First-principles data

According to PBEsol, CuAl4 (R-3m) has a unit-cell volume (hexagonal axes, Z = 3) of 225.4 Å³.

According to PBEsol, Li3Ag (Fm-3m, no. 225) has a volume of the conventional unit cell of 258.2 Å³, a number of atoms in the cell of 16 and a volume per atom of 16.14 Å³.

According to r²SCAN+SOC, Cu2InGa (P4/mmm) has a unit cell volume of 61.24 Å³, a number of atoms in the cell of 4 and a volume per atom of 15.31 Å³.

At the PBEsol+D3(BJ) level, I (I4/mmm) shows a conventional cell volume (2 atoms) of 68.68 Å³ and a volume per atom of 34.34 Å³.

According to r²SCAN+rVV10, MgHf3N4 (I4/mmm, no. 139) has a unit-cell volume (Z = 2) of 179.2 Å³.

According to HSE06, SiGeO4 (C222_1, no. 20) has a cell volume V of 365.8 Å³ and a number of formula units Z of 4.

At the PBE level, RhCoCuNi (Pmm2, no. 25) shows a unit cell volume of 48.83 Å³ and a number of formula units Z of 1.

At the BEEF-vdW level, VAu4 (Fmmm, no. 69) shows a unit cell volume of 349.8 Å³ and a number of formula units Z of 4.

At the PBE+U level, Gd6Ni2Ga (Immm, no. 71) shows a cell volume V of 920.5 Å³, a number of formula units Z of 4 and a volume per atom of 25.57 Å³.

According to AM05, CaSr3Pd (I4mm, no. 107) has a conventional cell volume (10 atoms) of 422.6 Å³ and a volume per atom of 42.26 Å³.

At the r2SCAN level, PbFCl-type gadolinium oxychloride shows a unit-cell volume (Z = 2) of 104.7 Å³ and a volume per atom of 17.45 Å³.

According to r2SCAN, Cu2HgIn3 (Pmma, no. 51) has a cell volume V of 247.4 Å³ and a number of formula units Z of 2.